First-principles data

When Ruddlesden-Popper Cd$_2$Rb$_3$Cl$_7$ is calculated with SevenNet-0 (machine-learned potential), the cell volume V (Z = 2) is 755.4 Å³. We ran GGA-PBEsol on orthorhombic Ta$_4$CN$_3$ (Fmm2, No. 42) and found that its unit cell volume is 345.4 Å³, its number of formula units Z is 4 and its volume per atom is 10.79 Å³. We ran HISS on orthorhombic InAl$_3$P$_4$ (indium aluminum phosphide) (Pmm2, No. 25) and found that its cell volume V is 171.3 Å³ and its number of formula units Z is 1. When orthorhombic ruthenium ditelluride is calculated with GGA-PBEsol, the unit cell volume (6 atoms) is 135.0 Å³. When rhombohedral CsRuN$_6$H$_{18}$Cl$_4$O$_8$ (R$\bar{3}$, No. 148) is calculated with r²SCAN+rVV10, the cell volume (hexagonal axes, Z = 3) is 1236 Å³ and the volume per atom is 10.84 Å³. We ran r²SCAN on TaCu2Al (P4/mmm) and found that its unit cell volume (4 atoms) is 54.98 Å³ and its volume per atom is 13.74 Å³. We ran PET-OMAD-S (machine-learned potential) on AlB2-type HfB2 (P6/mmm) and found that its unit-cell volume (Z = 1) is 29.27 Å³. We ran LDA on LaAgCuIn3 (P-6m2) and found that its conventional cell volume is 128.8 Å³ and its number of formula units Z is 1. When LaYO3 (C2/m) is calculated with vdW-DF2, the volume of the conventional unit cell is 322.6 Å³ and the number of atoms in the cell is 20. When monoclinic In$_6$O$_3$N$_2$ (C2/m, No. 12) is calculated with GGA-PBEsol, the cell volume V (Z = 2) is 331.0 Å³ and the volume per atom is 15.05 Å³. We ran GFN1-xTB (tight binding) on Ge (P43212) and found that its conventional cell volume (12 atoms) is 268.6 Å³. We ran PET-OMAD-S (machine-learned potential) on monoclinic Zr$_2$TaN$_3$ (zirconium tantalum nitride) (C2/m, No. 12) and found that its unit-cell volume (Z = 2) is 135.5 Å³ and its volume per atom is 11.30 Å³. When rhombohedral RuAgBi$_2$O$_6$ (ruthenium silver bismuth oxide) (R3, No. 146) is calculated with r²SCAN (remark: doubtful), the unit-cell volume (hexagonal axes) is 419.2 Å³ and the number of atoms in the cell is 30. When Co12HfTiSi8 (P-6m2) is calculated with r²SCAN-L, the cell volume V (22 atoms) is 255.1 Å³. We ran HSE on tetragonal lead titanate and found that its unit-cell volume is 67.90 Å³ and its number of formula units Z is 1. We ran B3LYP on monoclinic Pb$_2$VO$_8$Se$_2$Cl (P2$_1$, No. 4) and found that its unit cell volume (28 atoms) is 481.6 Å³ and its volume per atom is 17.20 Å³.